Computed values

orthorhombic Mn2Rh3Sn in Cmmm, #65 / r2SCAN / distance between the nearest manganese and rhodium atoms 2.65 angstrom / distance between the nearest rhodium and tin atoms 2.65 angstrom
NaCuTiS3 in Pnma, interstitial H, in the growth that favours it most / r2SCAN with HSE06 band edges (remark: further charges may be stable) / formation energy in the +1 charge state with the Fermi level at the valence band maximum 0.67 eV / formation energy in the -1 charge state with the Fermi level at the valence band maximum 2.97 eV
rhombohedral Sr2LaPt9 in R-3m, #166 / r2SCAN / C11 247 GPa / C12 121 GPa / C13 105 GPa / C33 264 GPa / C44 57.1 GPa / C14 9.3 GPa
monoclinic Na2PuO2Cl4 in C2/m, #12 / r2SCAN / net magnetization 0.11 T
V8Ir in I4/mmm / r2SCAN / lowest zone-centre optic mode frequency (negative when imaginary) 130.6 1/cm
Co5Ni3 in I-4m2 / r2SCAN + SOC / spin magnetization 1.55 T
orthorhombic Ag8In4Ga in Pmm2, #25 / r2SCAN / formation energy per atom 0.03 eV per atom
Sr3Ge4Si2 in C2/m / r2SCAN / imaginary part of the dielectric constant due to interband transitions at 0.5 eV 47 / imaginary part of the dielectric constant due to interband transitions at 0.75 eV 37 / imaginary part of the dielectric constant due to interband transitions at 1 eV 31 / imaginary part of the dielectric constant due to interband transitions at 1.25 eV 18 / imaginary part of the dielectric constant due to interband transitions at 1.5 eV 16 / imaginary part of the dielectric constant due to interband transitions at 2 eV 9.9